First-principles data

Calculations on NaPt2S3 (R-3m, rhombohedral) with r2SCAN0 yield a mean atomic volume of 20.3 Å³/atom.

Calculations on ordered Ta1.5Nb0.5Re (P4/mmm, tetragonal) with DFT (LDA) yield a DOS within ~0.2 eV of EF of 0.403 states/eV per atom.

Calculations on Cd2SnBr6 (C2/m, monoclinic) with SOGGA yield a directional harmonic mean hole mass ⟨1/mh*⟩⁻¹ of 1.367 m₀.

Calculations on Ag3Ni2F7 (I4/mmm, tetragonal) with r2SCAN+U yield a zz component of the Ni electric-field-gradient tensor in its principal axis system of -0.59 ×10²¹ V/m², a η of the EFG at Ni of 0.00, a magnitude of CQ(Ni) of 2.32 MHz and a highest nuclear quadrupole resonance frequency of nickel of 1.16 MHz.

Calculations on Mn2FeMoO6 (P1, triclinic) with r2SCAN+U yield a distance between the nearest molybdenum and oxygen atoms of 1.83 Å, a distance between the nearest iron and oxygen atoms of 1.94 Å and a distance between the nearest manganese and oxygen atoms of 2.06 Å.

With DFT (r2SCAN), we obtain for Sc2Fe3Al (P63/mmc) a shortest Fe–Fe bond length of 2.44 Å, a distance between the nearest iron and aluminum atoms of 2.55 Å and a distance between the nearest scandium and iron atoms of 2.93 Å.

Calculations on LaAlSn2 (P4/mmm, tetragonal) with DFT (r2SCAN) yield a distance between the nearest lanthanum and aluminum atoms of 3.31 Å and a shortest Sn–Sn bond length of 3.31 Å.

Calculations on K2Y2ZrS6 (C2/m, monoclinic) with r2SCAN+rVV10 yield a ⟨q_Bader⟩(K) of 0.82 e, a ⟨q_Bader⟩(Y) of 2.02 e, a ⟨q_Bader⟩(Zr) of 2.24 e and a ⟨q_Bader⟩(S) of -1.32 e.

Calculations on zirconium hopping between interstitial positions in BN (zinc-blende, net charge +4) with hybrid DFT (HSE06) (remark: In r2SCAN a form with the displaced host atom further from the guest, or the host further rearranged, lies up to 0.6 eV below the lowest compact form; this method missed its lab check) yield an E_mig for diffusion in three dimensions of 3.87 eV.

Calculations on Mn3GaC (Pm-3m, cubic) with DFT (r2SCAN) yield a G-modulus of 70 GPa and a modulus of elasticity in tension of 174 GPa.

With DFT (r2SCAN), we obtain for Ac3Cu2AlO9 (P-3m1, trigonal) a distance between the nearest aluminum and oxygen atoms of 1.91 Å, a distance between the nearest copper and oxygen atoms of 1.96 Å and a distance between the nearest actinium and oxygen atoms of 2.75 Å.

Calculations on Ga6AlN2As5 (Cm, monoclinic) with PET-OMat-S (machine-learned potential) yield a ΔHf of -0.24 eV atom⁻¹.

Calculations on Sm3GaO6 (Cmc21) (at 300 K) with DFT (r2SCAN) yield a κph ∥ a of 4.9 W/(m K), a LTC along the b-axis of 4.2 W/(m K) and a phonon thermal conductivity parallel to c of 6.2 W/(m K).

With DFT (r2SCAN), we obtain for YPdGa4 (Cmcm, orthorhombic) an Y 4d partial density of states at the Fermi level per eV per Y atom of 0.41, a Pd 4d partial density of states at the Fermi level per eV per Pd atom of 0.14, a Ga 4s partial density of states at the Fermi level per eV per Ga atom of 0.044 and a Ga 4p partial density of states at the Fermi level per eV per Ga atom of 0.19.

Calculations on magnesium substituting for thulium (Mg_Tm) in Tm6UO12 (R-3, rhombohedral) (Δμ at the growth limit of lowest defect ΔHf) with r2SCAN with HSE06 band edges yield a defect formation enthalpy with the Fermi energy at midgap of 1.31 eV.

With r2SCAN, from the optical spectrum, we obtain for SrPtIn (Pnma) (wavelength: 827, thickness: 10) a Drude plasma energy ħω_p of 3.93 eV.

With DFT (r2SCAN), we obtain for Ba4Sr5Ca3 (P-1, triclinic) a volumetric mass density of 2.73 g cm⁻³.

Calculations on the (101) surface of SrZnPF (P4/nmm) (ending in Sr over ZnF, from the bulk band edges) with hybrid DFT (HSE06) yield a surface IP of 2.91 eV.

With r2SCAN+rVV10, we obtain for BN on WTeSe an interlayer binding energy of 17.0 meV/Å^2, an interlayer distance of 3.48 Å and a potential step due to the interface dipole of -0.157 eV.

Calculations on Ba5In2Sb (I4/mcm) with DFT (r2SCAN) yield a density of states at the Fermi level with spin-orbit coupling of 0.53 per eV per atom.

Calculations on La2GaN3 (C2/c, monoclinic) with DFT (r2SCAN) yield a single-crystal elastic constant C11 of 177 GPa, a single-crystal elastic constant C12 of 81.5 GPa, a single-crystal elastic constant C13 of 85.6 GPa, a single-crystal elastic constant C22 of 248 GPa, a single-crystal elastic constant C23 of 97.7 GPa and a single-crystal elastic constant C33 of 270 GPa.

Calculations on Tl2Cu3RhF12 (C2/m, monoclinic) with r2SCAN+U yield a ΔE_hull of 26 meV/atom, a volumetric mass density of 5.45 g cm⁻³ and a heat of formation with spin-orbit effects included of -1.869 eV atom⁻¹.

With r2SCAN+rVV10, we obtain for Tl2Pa2Se5 (Cmce) a net magnetization of 0.00 μB per atom.

With DFT (r2SCAN), we obtain for Ba2Zn3F10 (C2/m) a clamped-ion permittivity ε∞ computed with the r2SCAN functional of 2.46.